Calculated properties

[PET-OMAD-S (machine-learned potential)] Co3NiSi8 (cobalt nickel silicide) in Cmmm: conventional cell volume = 301.5 Å³, number of atoms in the cell = 24, volume per atom = 12.56 Å³
[MEAM (force field)] intermetallic TiPd3 in Pmmn: unit cell volume = 119.4 Å³, number of atoms in the cell = 8, volume per atom = 14.92 Å³
[r2SCAN] rock-salt LaN: cell volume = 148.9 Å³, number of formula units Z = 4
[r2SCAN] Mn2As7P in P1: unit cell volume = 175.8 Å³, number of atoms in the cell = 10
[r2SCAN] HfZrMo2O10 (hafnium zirconium molybdenum oxide) in P-1: cell volume V = 228.8 Å³, number of atoms in the cell = 14
[PBEsol] TiCrO4 (titanium chromium oxide) in Pmn2_1: unit-cell volume (12 atoms) = 128.3 Å³
[PBEsol] intermetallic PtHg7 in Fm-3m: volume of the conventional unit cell = 663.3 Å³, number of atoms in the cell = 32
[PBEsol] intermetallic PdCu5 in Cmmm: unit cell volume = 142.9 Å³, number of atoms in the cell = 12
[HSE06+D3(BJ)] YGeTe3 in P-31m: cell volume V = 312.1 Å³, number of atoms in the cell = 10
[rev-vdW-DF2] HfMoS2Te2 in P3m1: unit cell volume (6 atoms) = 139.8 Å³
[r2SCAN] Au6InGe (gold indium germanide) in Cmmm: volume of the unit cell (16 atoms) = 295.2 Å³
[r2SCAN] TiSn4O10 (titanium tin oxide) in P-1: unit cell volume (Z = 2) = 352.5 Å³, volume per atom = 11.75 Å³
[PBE] Mn6IrNiN2 (manganese iridium nickel nitride) in P4/mmm: unit cell volume (10 atoms) = 105.0 Å³
[r2SCAN] Mn3CoSi (manganese cobalt silicide) in P2_13: volume of the conventional unit cell = 247.6 Å³, number of atoms in the cell = 20
[r2SCAN+U+rVV10] KNaFeBr4 in P21: unit cell volume (Z = 2) = 422.1 Å³
[r2SCAN+rVV10] K3VO4 (potassium vanadium oxide) in I-42m: unit cell volume = 289.9 Å³, number of atoms in the cell = 16, volume per atom = 18.12 Å³